r2SCAN meta-GGA gives Er1 P3 Zn3 (No. 194) a m_h (∥ ab) of 0.36 m_e and a hole effective mass along the c axis of 0.78 m_e.